First-principles data

* BaGa2Ge2O8 (P21/c), Si on Ga's site, site 4e at 0.07 0.69 0.06: DD-RSH-CAM (remark: further charges may be stable) (+/−) CTL above the VBM 7.16 eV, (+/−) CTL below the CBM 0.65 eV
* P-6m2 ZrTe(10-11)/Pnma LaYO3(110) interface: r2SCAN+rVV10 minimum atom–atom distance between film and substrate 1.99 Å, dipole-induced potential shift at the interface 2.18 eV
* α-AgSO4 (C2/c, no. 15): HSE high-frequency dielectric constant ε∞ 4.63, n 2.15, n_max − n_min 0.625, below-bandgap Fresnel reflectance 0.134, electronic part of the polarisability (αel) 10.3 Å³ per formula unit
* P63/mmc MnSb(10-10)/P-4m2 AlInP2(100) [zincblende (110)] interface: r2SCAN+rVV10 minimum atom–atom distance between film and substrate 2.55 Å, dipole-induced potential shift at the interface -0.07 eV